{"compound": "La₅SnTe₄", "space_group": "I4/m", "method": "r2SCAN+rVV10", "cell volume [Å³]": 683.6, "number of atoms in the cell": 20, "volume per atom [Å³]": 34.18}
{"compound": "MgAg₂", "space_group": "Fd3̄m", "method": "EAM (force field)", "unit cell volume [Å³]": 468.9, "number of formula units Z": 8, "volume per atom [Å³]": 19.54}
{"compound": "SrCu4Sb2", "space_group": "R-3m", "method": "HSE12s", "unit cell volume (hexagonal axes) [Å³]": 421.3, "number of formula units Z": 3}
{"compound": "Sr₂ZrSnO₆", "space_group": "P4/mmm", "method": "DFT (PBE)", "volume of the unit cell (Z = 1) [Å³]": 142.3}
{"compound": "K3ScCl6", "space_group": "R-3", "method": "HSE12", "volume of the conventional unit cell (hexagonal axes, Z = 3) [Å³]": 930.9}
{"compound": "TiW₃Si₈", "space_group": "P4/mmm", "method": "DFT (r2SCAN)", "cell volume V [Å³]": 162.2, "number of formula units Z": 1, "volume per atom [Å³]": 13.52}
{"compound": "ordered Mg₀.₂₅Zn₀.₇₅O", "space_group": "P3m1", "method": "r2SCAN+D3(BJ)-ATM", "volume of the unit cell [Å³]": 93.81, "number of atoms in the cell": 8, "volume per atom [Å³]": 11.73}
{"compound": "Cu₂Si", "space_group": "Immm", "method": "optB88-vdW", "unit-cell volume (6 atoms) [Å³]": 76.03}